DFT results

formula  space group  theory  result
CsCdAuS2  Cmme  r2SCANh  volume of the unit cell 575.2 Å³; number of formula units Z 4
Y2CaO4  Cmcm, no. 63  PBEsol  unit cell volume (Z = 4) 387.9 Å³
Sc2MnK3S6  C2/m, no. 12  r2SCAN  volume of the conventional unit cell 540.0 Å³; number of atoms in the cell 24; volume per atom 22.50 Å³
YHf3N3  R3m  r2SCAN  cell volume V (hexagonal axes, Z = 3) 294.0 Å³; volume per atom 14.00 Å³
TaRuO4  Cmmm, no. 65  SevenNet-l3i5 (machine-learned potential)  volume of the conventional unit cell (Z = 2) 137.0 Å³
PdAgSi2  Cmcm, no. 63  PET-OMat-S (machine-learned potential)  unit-cell volume 264.9 Å³; number of formula units Z 4
CuCNSe  R3m, no. 160  r2SCAN  cell volume V (hexagonal axes, Z = 3) 234.5 Å³
Zn3Ir3Co2  P-6m2, no. 187  r2SCAN  conventional cell volume 212.6 Å³; number of formula units Z 2